{"formula": "Cs3K2IrO6", "sg": "#12", "xc": "r²SCAN", "EFG tensor eigenvalue Vzz for K [×10²¹ V/m²]": 4.09, "ηQ(K)": 0.18, "magnitude of e²qQ/h at the K site [MHz]": 5.96, "highest zero-field quadrupole resonance frequency of the K nuclei [MHz]": 3.00}
{"formula": "Sc3Co2In3", "sg": "Immm", "xc": "r²SCAN", "remark": "metallic, and in good metals electrons carry most of the heat", "K/μ": 1.57, "longitudinal elastic wave velocity (vl) [km/s]": 4.82, "vt [km/s]": 2.83, "average sound velocity [km/s]": 3.14, "ΘD [K]": 350, "κ_min [W/(m K)]": 0.82}
{"formula": "YSiGe", "sg": "P-6m2", "case": "P-6m2 order with 100% unlike pairs", "xc": "HSE", "calculated energy gap [eV]": 0.0}
{"formula": "ordered Ba0.5Sr0.5Si", "sg": "#26", "xc": "r²SCAN", "shortest Si–Si distance [angstrom]": 2.48, "distance between the nearest strontium and silicon atoms [angstrom]": 3.33, "distance between the nearest barium and silicon atoms [angstrom]": 3.36}
{"formula": "alpha-cristobalite BeF2", "sg": "P41212", "xc": "HSE", "calculated energy gap [eV]": 10.7}
{"formula": "BaLaFeTaO6", "sg": "#82", "case": "-2.4% uniaxial strain along [100]", "xc": "r²SCAN-L", "calculated energy gap [eV]": 0.0}
{"formula": "NiAs-type PtSn", "sg": "P63/mmc", "case": "+0.8% biaxial strain in the (11-20) plane", "xc": "r²SCAN", "lowest q = 0 optical phonon frequency ν_opt (minus sign if imaginary) [cm^-1]": 72.86}
{"formula": "YOs3B2", "sg": "P6/mmm", "xc": "HSE12s", "average volume per atom [Å³/atom]": 13}